formula; space group; system; functional; surface EA [eV]
monoclinic Li₂Ga₂Se₃S(010) slab; Cm; 5.9 Å film; PBE+D3; 4.26